Rb3NiO2 (P42/mnm), no spin | SCAN (remark: doubtful: it includes the strain energy of another functional's geometry) | ΔE relative to the ferromagnetic (FM) start 653.0 meV per Ni atom